r2SCAN run on Ba2YAg5S6 [C2/m] finished: isochoric heat capacity (50 K) = 146 J/(mol K), isochoric heat capacity (100 K) = 245 J/(mol K), isochoric heat capacity (200 K) = 314 J/(mol K), isochoric heat capacity (298 K) = 332 J/(mol K), isochoric heat capacity (600 K) = 344 J/(mol K), isochoric heat capacity (1000 K) = 347 J/(mol K)